Calculated properties

## Sn₃AlMg₄Ba₂ (P-4m2)
r²SCAN results
unit cell volume (Z = 1): 285.2 Å³

## TiMoC (I41md)
optB88-vdW results
unit cell volume (12 atoms): 155.6 Å³
volume per atom: 12.97 Å³